## HgZn4STe4 (R3m), (11-20) surface, 6.4 Å film
EV93 results
surface IP: 5.0 eV

## BaSrCd2Zn2N4 (Amm2)
PET-MAD-S 1.6 (machine-learned potential) results
heat of formation: -0.1 eV atom⁻¹

## hexagonal YCuPb (P6<sub>3</sub>mc)
r2SCAN results
bulk resistivity times mean free path along the axis where the product is largest: 138 ×10⁻¹⁶ Ω m²

## ScF3 (P63/mmc)
WC results
hole effective mass m<sub>h</sub>* harmonically averaged over directions: 2.140 mₑ

## La3Ni2Sn2 (Immm), 119Sn Mössbauer spectrum
r2SCAN results
Sn isomer shift δ (vs. CaSnO<sub>3</sub> or SnO<sub>2</sub>): 1.83 mm/s
Sn quadrupole splitting: 0.66 mm/s
zz component of the Sn electric-field-gradient tensor in its principal axis system: -7.90 ×10²¹ V/m²
asymmetry parameter of the electric field gradient at Sn: 0.28

## Pa2CmO6 (P-3m1)
r2SCAN results
heat of formation: -3.9 eV atom⁻¹

## tetragonal Al<sub>2</sub>CS (I-42d)
r²SCAN+rVV10 results
calculated largest eigenvalue gap in the neighborhood of the Fermi level: 2.028 eV
calculated E<sub>gap</sub> (HOMO-LUMO): 2.028 eV

## triclinic Mg<sub>2</sub>HfVO<sub>6</sub> (P1)
r²SCAN+U results
single-crystal elastic constant C44: 97.5 GPa
single-crystal elastic constant C55: 87.3 GPa
single-crystal elastic constant C66: 96.8 GPa
single-crystal elastic constant C14: 2.6 GPa
single-crystal elastic constant C15: -17.5 GPa
single-crystal elastic constant C16: 6.3 GPa

## monoclinic LaY<sub>2</sub>In<sub>3</sub>Te<sub>6</sub> (C2/m), mobile electrons
r²SCAN + SOC results
remark: The undoped crystal's own electrons and holes change the coefficient by 10 μV/K or more up to 10¹⁸ per cm³ at 300 K, up to 10²⁰ at 600 K and up to 10²⁰ at 900 K, and the second set's often at heavier doping and lower temperature too. Those values, of which some even have their sign reversed, hang on the gap, and on giving electrons and holes the same relaxation time. r2SCAN usually makes a gap too narrow. HSE06 gives these bands a gap of 0.28 eV
Seebeck coefficient α for a doping density of 1e+18/cm³ at 300 K: -257 μV K⁻¹
Seebeck coefficient α for a doping density of 1e+19/cm³ at 300 K: -383 μV K⁻¹
Seebeck coefficient α for a doping density of 1e+20/cm³ at 300 K: -203 μV K⁻¹
Seebeck coefficient α for a doping density of 1e+21/cm³ at 300 K: -56 μV K⁻¹

## alpha-GaPO4 (P3121)
r2SCAN results
density: 3.55 g cm⁻³
signed distance to the hull of all other phases (positive above): -60 meV atom⁻¹
cohesive energy of the solid: 5.24 eV atom⁻¹
experiment: density = 3570 kg/m³, or 3.57 g/cm³

## MnAl6Si2 (P-62m)
PBEsol results
electronic density of states near the Fermi level (within about 0.2 eV): 0.334 states/eV per atom
G<sub>H</sub>: 59.11 GPa
modulus of elasticity (Hill average): 149.0 GPa
elastic stiffness coefficient c<sub>11</sub>: 200.0 GPa
elastic stiffness coefficient c<sub>12</sub>: 63.97 GPa
elastic stiffness coefficient c<sub>13</sub>: 72.79 GPa

## orthorhombic TiV<sub>12</sub>Al<sub>3</sub> (Pmmm)
r2SCAN results
per-atom electron population of the occupied Ti(3d) states: 3.0
Ti 3d-band center vs. E<sub>F</sub> (occupied states): -1.38 eV
per-atom electron population of the occupied V(3d) states: 4.0
V 3d-band center vs. E<sub>F</sub> (occupied states): -1.41 eV
per-atom electron population of the occupied Al(3p) states: 2.7
Al 3p-band center vs. E<sub>F</sub> (occupied states): -2.64 eV